Calculated properties

Formula	Symmetry	Method	Unit cell volume [Å³]	Number of formula units Z
LaCu<sub>2</sub>Si<sub>2</sub>	I4/mmm	PBEsol	166.9	2